Calculated properties

(110) Zr₂TiNbN₄ surface (P4mm), film thickness 4.4 Å by r²SCAN -> mean distance to the closest neighbouring atom 2.130 Å, film thickness measured between the outermost atomic centers 2.554 Å, shortest interatomic distance 2.060 Å